DFT results

When Zn on Ga's site in amorphous Ga2O3 (mean over sites) is calculated with HSE06 (remark: this method missed its lab check; a learned potential made the glass; only 3 of 6 sites gave a value), the vertical charge transition level above the VBM, charge -1 to 0 is 0.07 eV and the energy separation from the vertical -1 → 0 level up to the conduction band edge is 3.72 eV.